1. FeRh3Al4 (space group P4/mmm): DFT (r2SCAN) mean spins with what they induce (Fe) 1.21 μB
2. Zr3Mn2Pt (space group P4/mmm): DFT (r2SCAN) mean spins with what they induce (Mn) 2.29 μB